Computed values

monoclinic Zr6C3N2 (space group #12), neutral C vacancy (site 1 of 2), 33-atom cell / DFT (LDA) / density of states within about 0.4 eV of the Fermi energy 0.379 states/eV per atom
Td-NbIrTe4 (space group #31) / r2SCAN+rVV10 / ΔEf -0.5 eV atom⁻¹
tetragonal Pd7SnSb2Te2 (space group #139) / DFT-HSE06 / theoretical VBM–CBM gap 0.0 eV
Mn5FeCo4 (space group P4/mmm) / DFT-r2SCAN / modulus of rigidity (G) 97 GPa / Young modulus 244 GPa
rhombohedral Fr4CdP2 (space group #166) / DD-RSH-CAM / theoretical VBM–CBM gap 1.2 eV
orthorhombic Nb3W3Mo3Mn2Fe (space group #44) / DFT-r2SCAN (remark: doubtful) / volume per atom 15 Å³/atom
β-V2O(PO4) (space group #141) / DFT-PBEsol / λep (minority spin) 0.65 / transport EPC parameter in the minority spin channel 0.90
cubic Li3PS4 (space group #215) / PET-OMAD-S (machine-learned potential) / volume per atom 19 Å³/atom
monoclinic Ba8Se3S4 (space group #12) / r2SCAN+rVV10 / elastic modulus c11 88.2 GPa / elastic modulus c12 12.6 GPa / elastic modulus c13 12.9 GPa / elastic modulus c22 87.8 GPa / elastic modulus c23 13.2 GPa / elastic modulus c33 87.6 GPa
monoclinic LiUBrF4 (space group #12) / r2SCAN+U / electron effective mass along the c axis 38 mₑ
zinc-blende CdSe (space group F-43m), +2.4% biaxial strain in the (110) plane / GW (G0W0 from HSE06) / theoretical VBM–CBM gap 1.6 eV; vs measured: unstrained CdSe (sphalerite, F-43m): band gap = 1.7 eV (300 K, direct)
GdCo (space group I41/amd) / DFT-r2SCAN (remark: not an altermagnet) / current spin polarization along the optimal direction 0.00 % / maximum altermagnetic splitting ΔE_max 0.00 eV / average altermagnetic (AM) splitting of opposite-spin bands 0.000 eV
orthorhombic ZrTi2Nb (space group #51) / DFT-r2SCAN / interband ε2 at 0.5 eV 83 / interband ε2 at 0.75 eV 78 / interband ε2 at 1 eV 60 / interband ε2 at 1.25 eV 44 / interband ε2 at 1.5 eV 32 / interband ε2 at 2 eV 24
tetragonal Sr5Ag (space group #123) / DFT-r2SCAN / ΔEf -0.1 eV atom⁻¹
monoclinic CuMnO2 (space group #12) / r2SCAN+U / elastic modulus c46 -2.4 GPa
barium fluoride (111) [Fm-3m]/calcium tungstate (112) [I41/a] interface, fit 2 / r2SCAN+rVV10 / interfacial work of separation 0.786 J m-2 / shortest distance across the interface 2.17 Å / dipole potential step across the interface -1.08 eV
orthorhombic Co3PdNi4 (space group #25), substitutional Mn on the Co site (next to 6 Co, 2 Ni and 4 Pd), 1 in 12 / DFT-r2SCAN / unit-cell edge length a 2.526 Å / b-axis lattice constant 3.510 Å / c lattice constant 10.24 Å / mean dopant–neighbour distance over the 12 closest atoms 2.603 Å / ΔV/V (per-atom volumes) 1.101 %
monoclinic C6H8Cl2N2Ni (space group #13) / r2SCAN+rVV10 / lowest Γ-point phonon frequency excluding acoustic modes (imaginary reported as negative) 33.67 cm⁻¹
orthorhombic NaHgReO4 (space group #63) / r2SCAN+rVV10 / average Na Bader charge 0.91 e / average Hg Bader charge 0.04 e / average Re Bader charge 2.92 e / average O Bader charge -0.97 e
trigonal Ba3Si6O12N2 (space group #147) / DFT-r2SCAN / average linear thermal expansion coefficient at 300 K 9.1 ppm/°C / average linear CTE (300–1000 K) 10.3 ppm/°C / αL (full QHA, 300 K) 9.6 ppm/°C / Gruneisen constant at 300 K 1.03 / (∂P/∂T)_V at 300 K 2.0 MPa/K / ΔVZP/V_static 0.67 % of volume
monoclinic Rb3SmTb2S6 (space group #12) / r2SCAN+rVV10 / electron density-of-states effective mass 1.3 mₑ / effective DOS Nc (T = 300 K) 3.9e+19 cm^-3 / energy distance from the lowest conduction band to the next 0.47 eV / effective hole mass 0.88 mₑ / mdh* 1.8 mₑ / valence-band effective DOS at 300 K 5.9e+19 cm^-3
C6H10Cu4I4N8S2 (space group P-1) / r2SCAN+rVV10 / energy above the ground-state hull 287 meV/atom / cohesive energy (E_coh) 4.01 eV atom⁻¹ / ρ 3.47 g/cm^3 / formation energy with SOC 0.007 eV atom⁻¹
half-Heusler ZrNiSn / DFT-r2SCAN / isochoric specific heat capacity (298 K) 0.261 kJ/(kg K)
amorphous 55Al2O3·25.2Ta2O5·19.8SiO2 / a learned potential / mass density 4.408 g/cm^3 / atomic density (N) 75.563 atoms/nm³ / average coordination number of the cations 4.670
tetragonal VPd2Au (space group #123), -1.5% uniaxial strain along [100] / DFT-PBEsol / lowest Γ-point phonon frequency excluding acoustic modes (imaginary reported as negative) 75.37 cm⁻¹
tetragonal Cd3BeS4 (space group #121) / DFT-r2SCAN / ΔEf -0.9 eV atom⁻¹
hexagonal W3Te4 (space group #176) / SOGGA / density of states within about 0.4 eV of the Fermi energy 0.556 states/eV per atom
triclinic Ag2CuAsO4 (space group #1) / DFT-r2SCAN (remark: signs depend on the cell's orientation) / Pockels tensor component r32 1.71 pm/V / Pockels tensor component r43 -1.69 pm/V / Pockels tensor component r51 1.43 pm/V / Pockels tensor component r41 -1.40 pm/V / Pockels tensor component r12 0.42 pm/V / Pockels tensor component r13 0.18 pm/V
a-Ge37Te25S38 / r2SCAN with HSE06's shift (remark: a learned potential made the glass; this method failed a lab check: Tauc gap, between like materials) / theoretical Tauc optical gap 0.845 eV
orthorhombic Y3Ag2 (space group #55) / DFT-r2SCAN / ΔEf -0.2 eV atom⁻¹
monoclinic Zr2Mo2C3 (space group #12) / DFT-r2SCAN / theoretical VBM–CBM gap 0.0 eV
L12 CrPt3 (space group #221), +1.5% biaxial strain in the (001) plane / PET-OMat-S (machine-learned potential) / lowest Γ-point phonon frequency excluding acoustic modes (imaginary reported as negative) 104.4 cm⁻¹